DFT results

Ba2CaCoV2F14 [C2/c, monoclinic]
functional: r²SCAN+U
remark: without scattering by spins
κph,a (300 K, r2SCAN+U BTE): 1.07 W m⁻¹ K⁻¹
lattice contribution to the thermal conductivity along b at 300 K (Peierls–Boltzmann equation, r2SCAN with a Hubbard U correction): 1.44 W m⁻¹ K⁻¹
phonon thermal conductivity in the c direction at 300 K from the BTE with r2SCAN+U force constants: 1.25 W m⁻¹ K⁻¹
largest principal value of the r2SCAN+U BTE lattice thermal conductivity tensor at 300 K: 1.44 W m⁻¹ K⁻¹
average lattice thermal conductivity of the isotopically pure crystal at 300 K (BTE, r2SCAN+U): 1.26 W m⁻¹ K⁻¹

wolframite NiWO4
functional: r²SCAN+U
remark: without scattering by spins
κph,a (300 K, r2SCAN+U BTE): 8.43 W m⁻¹ K⁻¹
lattice contribution to the thermal conductivity along b at 300 K (Peierls–Boltzmann equation, r2SCAN with a Hubbard U correction): 6.89 W m⁻¹ K⁻¹
phonon thermal conductivity in the c direction at 300 K from the BTE with r2SCAN+U force constants: 12.36 W m⁻¹ K⁻¹
largest principal value of the r2SCAN+U BTE lattice thermal conductivity tensor at 300 K: 12.36 W m⁻¹ K⁻¹
average lattice thermal conductivity of the isotopically pure crystal at 300 K (BTE, r2SCAN+U): 9.31 W m⁻¹ K⁻¹